crystal  space group  system  functional  upper cut-off frequency enclosing 50% of the integrated spectral thermal conductivity κ(ω) for 100 nm grains [cm-1]  upper cut-off frequency enclosing 90% of the integrated spectral thermal conductivity κ(ω) for 100 nm grains [cm-1]
SrTaAsO6  P312  600 K  r2SCAN meta-GGA  67  176